Calculated properties

At the r2SCAN+rVV10 level, (NH4)4(UO2)2(C2O4)3(SCN)2·2H2O in P-1 shows an average Bader volume per U atom of 14.8 Å3, an average Bader volume per C atom of 6.1 Å3, an average Bader volume per O atom of 16.2 Å3, an average Bader volume per N atom of 16.9 Å3, an average Bader volume per H atom of 2.5 Å3 and an average Bader volume per S atom of 29.3 Å3.

At the r2SCAN+U level, Sr₅FeMo₄O₁₅ in P1 shows an average Bader volume per Sr atom of 16.0 Å3, an average Bader volume per Fe atom of 7.4 Å3, an average Bader volume per Mo atom of 9.8 Å3 and an average Bader volume per O atom of 12.7 Å3.

According to r2SCAN+rVV10, NbWS₄ in Pm has an average Bader volume per Nb atom of 12.1 Å3, an average Bader volume per W atom of 13.3 Å3 and an average Bader volume per S atom of 21.7 Å3.

At the r2SCAN level, Sc₂Mn₃Ir in C2/m shows an average Bader volume per Sc atom of 11.4 Å3, an average Bader volume per Mn atom of 16.1 Å3 and an average Bader volume per Ir atom of 26.4 Å3.

At the r2SCAN+rVV10 level, C₂₆H₂₄CuF₂N₄O₈ in P-1 shows an average Bader volume per N atom of 15.3 Å3, an average Bader volume per H atom of 4.6 Å3, an average Bader volume per Cu atom of 10.2 Å3, an average Bader volume per C atom of 9.9 Å3, an average Bader volume per O atom of 16.6 Å3 and an average Bader volume per F atom of 16.0 Å3.

At the r2SCAN level, Sc₄C₂P in Cmcm shows an average Bader volume per Sc atom of 11.0 Å3, an average Bader volume per C atom of 18.6 Å3 and an average Bader volume per P atom of 28.0 Å3.

At the r2SCAN+rVV10 level, Y₆ZnTe₅ in C2/m shows an average Bader volume per Y atom of 17.4 Å3, an average Bader volume per Zn atom of 35.0 Å3 and an average Bader volume per Te atom of 40.8 Å3.

According to r2SCAN, MgMoPt2 in P4/mmm has an average Bader volume per Mg atom of 5.3 Å3, an average Bader volume per Mo atom of 13.0 Å3 and an average Bader volume per Pt atom of 21.5 Å3.

According to r2SCAN, BaCa₅Zn₆ in Cmmm has an average Bader volume per Ba atom of 28.5 Å3, an average Bader volume per Ca atom of 15.9 Å3 and an average Bader volume per Zn atom of 33.9 Å3.

According to r2SCAN, cobalt digermanide in Cmce has an average Bader volume per Co atom of 11.8 Å3 and an average Bader volume per Ge atom of 15.3 Å3.

According to r2SCAN, VPt3 in Pm-3m has an average Bader volume per V atom of 9.2 Å3 and an average Bader volume per Pt atom of 16.7 Å3.

At the r2SCAN+rVV10 level, C₇H₇IN₂O in C2/c shows an average Bader volume per C atom of 10.2 Å3, an average Bader volume per H atom of 4.9 Å3, an average Bader volume per O atom of 16.8 Å3, an average Bader volume per N atom of 12.9 Å3 and an average Bader volume per I atom of 44.4 Å3.

According to r2SCAN+U+rVV10, SrPb₂MnBr₈ in P2/m has an average Bader volume per Sr atom of 19.8 Å3, an average Bader volume per Pb atom of 25.2 Å3, an average Bader volume per Mn atom of 12.5 Å3 and an average Bader volume per Br atom of 39.6 Å3.

According to r2SCAN+rVV10, Tl₂AcBiS₄ in P2/m has an average Bader volume per Tl atom of 31.1 Å3, an average Bader volume per Bi atom of 22.9 Å3, an average Bader volume per Ac atom of 24.4 Å3 and an average Bader volume per S atom of 30.3 Å3.

At the r2SCAN level, VNi₆Cu₂ in P-62m shows an average Bader volume per V atom of 9.0 Å3, an average Bader volume per Ni atom of 11.3 Å3 and an average Bader volume per Cu atom of 11.0 Å3.

At the r2SCAN+rVV10 level, BaLa₂CuS₄ in Cmcm shows an average Bader volume per Ba atom of 26.9 Å3, an average Bader volume per La atom of 21.6 Å3, an average Bader volume per Cu atom of 13.9 Å3 and an average Bader volume per S atom of 29.0 Å3.

According to r2SCAN, HfTiGe in I4/mmm has an average Bader volume per Hf atom of 16.3 Å3, an average Bader volume per Ti atom of 12.8 Å3 and an average Bader volume per Ge atom of 24.1 Å3.

According to r2SCAN, AgAuZn₆ in R-3 has an average Bader volume per Ag atom of 18.4 Å3, an average Bader volume per Au atom of 21.6 Å3 and an average Bader volume per Zn atom of 13.5 Å3.

At the r2SCAN+U level, CaLaV₂O₆ in Pm shows an average Bader volume per Ca atom of 11.5 Å3, an average Bader volume per La atom of 17.0 Å3, an average Bader volume per V atom of 7.1 Å3 and an average Bader volume per O atom of 12.0 Å3.

At the r2SCAN level, Pt₅Cu₂Ge in Pbam shows an average Bader volume per Pt atom of 16.7 Å3, an average Bader volume per Cu atom of 10.0 Å3 and an average Bader volume per Ge atom of 10.9 Å3.

At the r2SCAN level, CaYGaGe in Amm2 shows an average Bader volume per Ca atom of 14.6 Å3, an average Bader volume per Y atom of 18.6 Å3, an average Bader volume per Ga atom of 30.4 Å3 and an average Bader volume per Ge atom of 32.6 Å3.

According to r2SCAN, CaEu2TaO6 in P21/c has an average Bader volume per Ca atom of 11.1 Å3, an average Bader volume per Eu atom of 16.5 Å3, an average Bader volume per Ta atom of 8.9 Å3 and an average Bader volume per O atom of 13.9 Å3.

According to r2SCAN, BaRhIrZn in R3m has an average Bader volume per Ba atom of 28.8 Å3, an average Bader volume per Rh atom of 21.3 Å3, an average Bader volume per Ir atom of 27.4 Å3 and an average Bader volume per Zn atom of 15.9 Å3.

According to r2SCAN+rVV10, KTl2BrF2 in P21/m has an average Bader volume per K atom of 19.4 Å3, an average Bader volume per Tl atom of 30.4 Å3, an average Bader volume per Br atom of 40.1 Å3 and an average Bader volume per F atom of 15.6 Å3.

At the r2SCAN level, Sc₂TiPt₃ in Immm shows an average Bader volume per Sc atom of 10.6 Å3, an average Bader volume per Ti atom of 9.0 Å3 and an average Bader volume per Pt atom of 25.0 Å3.

According to r2SCAN, HfPdAl in P-62m has an average Bader volume per Hf atom of 14.4 Å3, an average Bader volume per Pd atom of 26.9 Å3 and an average Bader volume per Al atom of 10.6 Å3.

At the r2SCAN+rVV10 level, Ba2SrSbN in P4/mmm shows an average Bader volume per Ba atom of 28.3 Å3, an average Bader volume per Sr atom of 21.5 Å3, an average Bader volume per Sb atom of 57.9 Å3 and an average Bader volume per N atom of 20.1 Å3.

At the r2SCAN+U level, K₂Pu₂O₇ in P2₁/m shows an average Bader volume per K atom of 18.9 Å3, an average Bader volume per Pu atom of 14.3 Å3 and an average Bader volume per O atom of 15.6 Å3.

According to r2SCAN, BaNiPdGa in R3m has an average Bader volume per Ba atom of 28.9 Å3, an average Bader volume per Ni atom of 17.9 Å3, an average Bader volume per Pd atom of 23.2 Å3 and an average Bader volume per Ga atom of 19.4 Å3.

According to r2SCAN+U, RbFeF4 in P4/mbm has an average Bader volume per Rb atom of 26.1 Å3, an average Bader volume per Fe atom of 7.1 Å3 and an average Bader volume per F atom of 14.9 Å3.

According to r2SCAN, Ti₄AuZn₅ in C2/m has an average Bader volume per Ti atom of 11.9 Å3, an average Bader volume per Au atom of 23.5 Å3 and an average Bader volume per Zn atom of 16.7 Å3.

At the r2SCAN level, CrMnRhGe in F-43m shows an average Bader volume per Cr atom of 11.3 Å3, an average Bader volume per Mn atom of 11.0 Å3, an average Bader volume per Rh atom of 17.3 Å3 and an average Bader volume per Ge atom of 15.1 Å3.